Simulation summary

compound & space group & case & theory & remark & result \\
\hline
Al$_{3}$Cu$_{3}$MoNb & Pmm2, No. 25 & -2.4% uniaxial strain along [001] & DFT (LDA) & - & density of states N(E) averaged over approximately E$_{F}$ ± 0.2 eV 0.587 states/eV per atom \\
AuZr$_{3}$ & P4/mmm, No. 123 & on the lattice of Nb3Au & DFT (LDA) & - & density of states N(E) averaged over approximately E$_{F}$ ± 0.2 eV 1.005 states/eV per atom; average v$_{F}$ 3.772 10⁵ m/s \\
Hf$_{2}$NZn & R$\bar{3}$m, No. 166 & +1.2% biaxial strain in the (0001) plane & r²SCAN+D3(BJ)-ATM & - & density of states N(E) averaged over approximately E$_{F}$ ± 0.2 eV 0.344 states/eV per atom; elastic strain energy 4.033 meV atom⁻¹; mean in-plane normal stress in the tension-positive convention 3.486 GPa \\
Pt$_{6}$SnTa & P4/mmm, No. 123 & - & HSE12s+SOC & - & density of states N(E) averaged over approximately E$_{F}$ ± 0.2 eV 0.396 states/eV per atom \\
AlC$_{2}$MgV$_{4}$(11$\bar{2}$0) & P$\bar{6}$m2, No. 187 & 7.3 Å film & EV93 & - & density of states N(E) averaged over approximately E$_{F}$ ± 0.2 eV 0.792 states/eV per atom \\
Sn3S4Te2 & P3m1 & - & r²SCAN+rVV10 & - & density of states N(E) averaged over approximately E$_{F}$ ± 0.2 eV 0.230 states/eV per atom \\
YGaGe & P3m1 & (11-20) surface, 8.2 Å film & DFT (PBEsol) & - & density of states N(E) averaged over approximately E$_{F}$ ± 0.2 eV 0.429 states/eV per atom \\
Pt$_{5}$Rh & P4/mmm, No. 123 & - & r²SCAN-L & - & density of states N(E) averaged over approximately E$_{F}$ ± 0.2 eV 1.835 states/eV per atom \\
Cu$_{2}$Nb & Immm, No. 71 & - & DFT (r2SCAN) & doubtful & density of states N(E) averaged over approximately E$_{F}$ ± 0.2 eV 0.479 states/eV per atom; average v$_{F}$ 4.088 10⁵ m/s \\
La2Cu3Ge & Pmm2 & - & SOGGA11 & - & density of states N(E) averaged over approximately E$_{F}$ ± 0.2 eV 0.593 states/eV per atom \\
MoNi5 & P-62m & - & TM & - & density of states N(E) averaged over approximately E$_{F}$ ± 0.2 eV 1.157 states/eV per atom \\
Au$_{2}$Cu$_{3}$Sn & C2/m, No. 12 & -3% biaxial strain in the (010) plane & DFT (LDA) & doubtful: it relaxed to a cell whose proportions differ from the given one's by over 8% & density of states N(E) averaged over approximately E$_{F}$ ± 0.2 eV 0.287 states/eV per atom; elastic strain energy 5.516 meV atom⁻¹; mean in-plane normal stress in the tension-positive convention -1.885 GPa \\
NiPd$_{4}$Ru$_{4}$ & I4/mmm, No. 139 & +2% uniaxial strain along [001] & LDA (VWN) & - & density of states N(E) averaged over approximately E$_{F}$ ± 0.2 eV 1.483 states/eV per atom \\
RuCo3 & P-6m2 & (11-20) surface, 5.1 Å film & DFT (PBEsol) & - & density of states N(E) averaged over approximately E$_{F}$ ± 0.2 eV 1.370 states/eV per atom; spin polarization near E$_{F}$ -31.02 %; largest on-site spin moment 1.892 μ_B \\
Ta4Pt5 & I4/mmm & - & WC & - & density of states N(E) averaged over approximately E$_{F}$ ± 0.2 eV 0.953 states/eV per atom \\
CsTaBr$_3$ & P6$_3$/mmc & - & r²SCAN+rVV10 & doubtful: the k-mesh, or the interpolation on it, may be too coarse & density of states N(E) averaged over approximately E$_{F}$ ± 0.2 eV 0.296 states/eV per atom \\